Calculated properties

Formula & Space group & Theory & Remark & Net magnetic moment [μB per formula unit] \\
\hline
Rb2CaMg(BO3)2 & P-3m1 & hybrid DFT (HSE06) & - & 0.00 \\
Al2Fe2Sb2O9 & #55 & r²SCAN+U & - & 0.00 \\
Hf6O14C & #2 & DFT-PBEsol & - & 0.00 \\
CuPd2Fe & #123 & r²SCAN+SOC & other calculations of this phase find no net moment & 3.75 \\
SrMgAsF & P4/nmm & DFT (r2SCAN) & - & 0.00 \\
HfFeTl2O6 & #146 & r²SCAN+U & - & 0.00 \\
IrMn2O4 & #65 & vdW-DF-cx & another spin order may be lower & 8.81 \\
full-Heusler Fe2MnSi & - & WC & other calculations of this phase find no net moment & 3.02 \\
VLa2MgO6 & #148 & HISS & - & 1.0 \\
VNbBr6 & #225 & LDA+U & another spin order may be lower & 2.00 \\
Cs2CuVTe4 & Pca21 & DFT (r2SCAN) & - & 0.00 \\
Co8Fe2Nb & #12 & BEEF-vdW & another spin order may be lower & 14.50 \\
RbKO & P4/nmm & DFT (r2SCAN) & - & 0.00 \\
Sn4CaTe5 & #139 & r²SCAN+rVV10 & - & 0.00 \\
Ra2CdWO6 & Fm-3m & hybrid DFT (HSE06) & - & 0.00 \\
CrAuO2 & #166 & DFT (r2SCAN) & not the ground state & 3.0 \\
Na4GeO4 (sodium orthogermanate) & #2 & DFT (r2SCAN) & - & 0.00 \\
Tc2LiNa3O6 & #12 & DFT (r2SCAN) & - & 0.00 \\
Al2UO6 & P-31m & DFT (r2SCAN) & - & 0.00 \\
calcite-type FeBO3 & R-3c & TPSS & - & 0.00 \\
Sn3Se4 & #65 & r²SCAN+rVV10 & - & 0.00 \\
Co3MnTe2Se2 & #35 & vdW-DF-cx & another spin order may be lower & 1.86 \\
IrLi2Na2O4 & #12 & DFT (r2SCAN) & - & 1.00 \\
Ti4Al3 & I4/mmm & r²SCAN+rVV10 & - & 0.00 \\
AuMgGe & #216 & DFT (r2SCAN) & - & 0.00 \\
(NS2)(AsF6) (dithionitronium hexafluoroarsenate) & #12 & rev-vdW-DF2 & - & 0.00 \\
ScOCl (scandium oxychloride) & #63 & DFT (r2SCAN) & - & 0.00 \\
ZnAl2S4 (zinc thioaluminate) & #82 & DFT-PBEsol & - & 0.00 \\
In2Dy6C & #225 & DFT (r2SCAN) & 4f moments left out & 0.00 \\
VOCl (vanadium(III) oxychloride) & #59 & r²SCAN+D3 & in its own antiferromagnetic order & 0.00 \\
NiPdPtFe & #65 & DFT-PBE & another spin order may be lower & 4.24 \\
ScBS3 & #148 & DFT (r2SCAN) & - & 0.00 \\